DFT results

monoclinic PtSeTe (C2/m)
functional: PET-OMat-S (machine-learned potential)
cell volume (Z = 4): 296.0 Å³
volume per atom: 24.67 Å³

hexagonal W3MoS8 (tungsten molybdenum sulfide) (P-6m2)
functional: PBE+D3(BJ)
cell volume: 208.8 Å³
number of formula units Z: 1

chalcopyrite MgSnAs2
functional: PET-OMat-S (machine-learned potential)
cell volume (Z = 4): 458.0 Å³

tetragonal La4Ag3Si (lanthanum silver silicide) (P4/mmm)
functional: r2SCAN
cell volume (Z = 1): 218.2 Å³

rhombohedral HoGeTe3 (R-3)
functional: r²SCAN+rVV10
cell volume (hexagonal axes, 30 atoms): 996.3 Å³
volume per atom: 33.21 Å³

monoclinic Ta2TiVSi8 (tantalum titanium vanadium silicide) (Cm)
functional: PBEsol
cell volume (24 atoms): 337.7 Å³
volume per atom: 14.07 Å³

Mg5S3Se2 (R3m)
functional: PBEsol
cell volume (hexagonal axes): 717.7 Å³
number of formula units Z: 3

orthorhombic SbBN2 (Pmma)
functional: rVV10
cell volume (Z = 2): 108.0 Å³
volume per atom: 13.50 Å³

trigonal InAlN2 (indium aluminum nitride) (P3m1)
functional: PBEsol
cell volume (12 atoms): 154.9 Å³

trigonal FeNi2Co9N3 (iron nickel cobalt nitride) (P-3m1)
functional: PBEsol
cell volume (Z = 1): 148.6 Å³

orthorhombic SnSiO4 (Pnc2)
functional: AM05
cell volume: 119.1 Å³
number of formula units Z: 2

tetragonal Hf2Pd intermetallic (I4/mmm)
functional: PBEsol
cell volume (6 atoms): 112.6 Å³

cubic MgSnF6 (magnesium tin fluoride) (Fm-3m)
functional: PET-MAD-S 1.6+D3(BJ) (machine-learned potential)
cell volume: 486.5 Å³
number of formula units Z: 4

tetragonal Sr2Nb5O9 (strontium niobium oxide) (P4/mmm)
functional: r2SCAN
cell volume (Z = 1): 207.4 Å³

tetragonal CaZnO2 (calcium zinc oxide) (P4/mmm)
functional: HSE06
cell volume: 49.43 Å³
number of formula units Z: 1

hexagonal ScAuGe (scandium gold germanide) (P6_3mc)
functional: MACE-MPA-0 (machine-learned potential)
cell volume: 113.2 Å³
number of formula units Z: 2

Ba2Pd6SiAs (R-3m)
functional: PBEsol
cell volume (hexagonal axes): 622.5 Å³
number of atoms in the cell: 30

monoclinic Ba2InIrO6 (barium indium iridium oxide) (C2/m)
functional: r2SCAN
cell volume (Z = 6): 867.6 Å³

orthorhombic SrS3 (strontium sulfide) (Aea2)
functional: PBEsol
cell volume (16 atoms): 382.9 Å³

MgGa2O4 (Cmcm)
functional: r2SCAN
cell volume: 262.4 Å³
number of atoms in the cell: 28
volume per atom: 9.370 Å³

rhombohedral Pd4Ag intermetallic (R-3m)
functional: PBEsol
cell volume (hexagonal axes, 15 atoms): 223.4 Å³
volume per atom: 14.89 Å³

monoclinic AgSbTe (C2/m)
functional: LDA
cell volume: 309.6 Å³
number of atoms in the cell: 12

orthorhombic Y3MoO7 (yttrium molybdenum oxide) (C222_1)
functional: r²SCAN+U
cell volume (Z = 4): 575.5 Å³
volume per atom: 13.08 Å³

monoclinic Ca2AlTaO6 (calcium aluminum tantalum oxide) (P2_1/c)
functional: r2SCAN
cell volume: 221.2 Å³
number of atoms in the cell: 20

rhombohedral BaZn(CO3)2 (R-3)
functional: PBE0
cell volume (hexagonal axes): 376.8 Å³
number of formula units Z: 3
volume per atom: 12.56 Å³

orthorhombic MnFeB3 (manganese iron boride) (Cmcm)
functional: r2SCAN
cell volume: 157.6 Å³
number of formula units Z: 4
volume per atom: 7.880 Å³

MgCd2SSe2 (Cmc21)
functional: MACE-MPA-0+D3(BJ) (machine-learned potential)
cell volume: 640.0 Å³
number of atoms in the cell: 24
volume per atom: 26.67 Å³

K2Pu2O7 (C2/c)
functional: r2SCAN
cell volume (Z = 4): 724.7 Å³

orthorhombic LiCaF3 (lithium calcium fluoride) (Pnma)
functional: PBE
cell volume (Z = 4): 228.4 Å³

trigonal Ga6P3AsSb2 (P3m1)
functional: r2SCAN
cell volume: 280.9 Å³
number of formula units Z: 1

Na2Sn2S3 (C2/m)
functional: HSE06+D3
cell volume: 340.5 Å³
number of formula units Z: 2
volume per atom: 24.32 Å³

CuS (F-43m)
functional: r2SCAN
cell volume (Z = 4): 137.8 Å³
volume per atom: 17.22 Å³